Formula	Theory	Relative contribution of acoustic modes to the resistivity of holes, to the nearest 5% [%]	Hole momentum relaxation time [fs]	μp along the axis of maximum hole mobility, from full matrix elements [cm²/Vs]	Magnitude of the Seebeck coefficient at a hole concentration of 10¹⁸ cm⁻³ in that model [uV/K]	Valence-band DOS mass m*_DOS based on HSE06 band energies [mₑ]	μ(m*_DOS/m0)^(3/2) for holes [cm²/Vs]
B3 MgSe	PBEsol, with HSE06's band energies	25	13	17	540	2.11	52